Computed values

1. NbVF6 in P-1, (101) surface, half a layer of F termination above F: r2SCAN+U surface energy 0.4 J/m2
2. BaMgPt in P4/nmm: r²SCAN nearest neighbours (Mg–Pt) 2.74 Å, nearest neighbours (Ba–Pt) 3.35 Å